Simulation summary

Crystal, Space group, Method, Net spin moment (with spin-orbit coupling) [μB per formula unit]
MgHfCuIn, P4mm, r2SCAN, 0.26
Sc5Si2Sb, I4/mcm, r2SCAN, 2.27
Hf3TaMn4, P4/mmm, r2SCAN, 5.24
Hf2Ti3Ir, P63/mmc, r2SCAN, 0.00